DFT results

La₂AuGe₃ (space group Fmmm); DFT (r2SCAN); real part of the dielectric function at 633 nm 1.7; imaginary dielectric function ε_2(633 nm) 19
Ag2As2Se5 (space group C2/m); r2SCAN+rVV10; real part of the dielectric function at 633 nm 3.8; imaginary dielectric function ε_2(633 nm) 7.4
HfZr₂Ti (space group I4̄m2); DFT (r2SCAN); real part of the dielectric function at 633 nm -4.7; imaginary dielectric function ε_2(633 nm) 18
PdAg3Au2 (space group P6/mmm); DFT (r2SCAN); real part of the dielectric function at 633 nm -9.2; imaginary dielectric function ε_2(633 nm) 13
Y5Zn4Al (space group P4/mmm); DFT (r2SCAN); real part of the dielectric function at 633 nm 2.0; imaginary dielectric function ε_2(633 nm) 21
WGe₂ (space group Pnma); DFT (r2SCAN); real part of the dielectric function at 633 nm 22; imaginary dielectric function ε_2(633 nm) 10
Ca₂AgSi (space group Fm3̄m); DFT (r2SCAN); real part of the dielectric function at 633 nm -0.25; imaginary dielectric function ε_2(633 nm) 16
Y₃RhPt₂Zn₂Sn (space group Amm2); DFT (r2SCAN); real part of the dielectric function at 633 nm -0.44; imaginary dielectric function ε_2(633 nm) 13
Sr₂Ag₃AuGa₄ (space group P4̄m2); DFT (r2SCAN); real part of the dielectric function at 633 nm -15; imaginary dielectric function ε_2(633 nm) 12
PtIn₆Ge₂ (space group P6̄2m); DFT (r2SCAN); real part of the dielectric function at 633 nm -23; imaginary dielectric function ε_2(633 nm) 31
Ag₂Au₃Zn₆ (space group Cmmm); DFT (r2SCAN); real part of the dielectric function at 633 nm -18; imaginary dielectric function ε_2(633 nm) 20
PrAuSb2 (space group P4/nmm); r2SCAN+rVV10; real part of the dielectric function at 633 nm 6.9; imaginary dielectric function ε_2(633 nm) 23
MnNiCuZn (space group F4̄3m); DFT (r2SCAN); real part of the dielectric function at 633 nm -5.4; imaginary dielectric function ε_2(633 nm) 11
CaLa2YRu (space group P4/mmm); DFT (r2SCAN); real part of the dielectric function at 633 nm -3.3; imaginary dielectric function ε_2(633 nm) 14
Y₈GaGe₃Se₄ (space group R3̄m); r2SCAN+rVV10; real part of the dielectric function at 633 nm 3.6; imaginary dielectric function ε_2(633 nm) 8.9
SrCaPd₂As₂ (space group P3̄m1); DFT (r2SCAN); real part of the dielectric function at 633 nm 5.1; imaginary dielectric function ε_2(633 nm) 8.9
FeIr2Pt (space group I-4m2); DFT (r2SCAN); real part of the dielectric function at 633 nm -1.0; imaginary dielectric function ε_2(633 nm) 46
BaGa₂Sn (space group Pnma); DFT (r2SCAN); real part of the dielectric function at 633 nm -1.6; imaginary dielectric function ε_2(633 nm) 24
W₂RuB₂ (space group P4/mnc); DFT (r2SCAN); real part of the dielectric function at 633 nm -6.4; imaginary dielectric function ε_2(633 nm) 39
Sc₅Sb₄S (space group I4/mmm); DFT (r2SCAN); real part of the dielectric function at 633 nm 8.6; imaginary dielectric function ε_2(633 nm) 14
Sc2IrPtGa4 (space group Amm2); DFT (r2SCAN); real part of the dielectric function at 633 nm -3.4; imaginary dielectric function ε_2(633 nm) 20
Sc₈PTe₄S₃ (space group R3̄m); DFT (r2SCAN); real part of the dielectric function at 633 nm 3.2; imaginary dielectric function ε_2(633 nm) 15
Ca₂Rh₅ZnSi₂ (space group P4/mbm); DFT (r2SCAN); real part of the dielectric function at 633 nm 0.05; imaginary dielectric function ε_2(633 nm) 21
NbVMo₂ (space group Pmma); DFT (r2SCAN); real part of the dielectric function at 633 nm -2.4; imaginary dielectric function ε_2(633 nm) 27
NdMgNi₄H₇ (space group F4̄3m); DFT (r2SCAN); imaginary dielectric function ε_2(633 nm) 12
Sr₃Ag₂Sn₄ (space group C2/m); DFT (r2SCAN); real part of the dielectric function at 633 nm 7.0; imaginary dielectric function ε_2(633 nm) 14
TaPd (space group P4/nmm); DFT (r2SCAN); real part of the dielectric function at 633 nm 6.3; imaginary dielectric function ε_2(633 nm) 22
LaPd₂SiP (space group I4mm); DFT (r2SCAN); real part of the dielectric function at 633 nm 2.8; imaginary dielectric function ε_2(633 nm) 13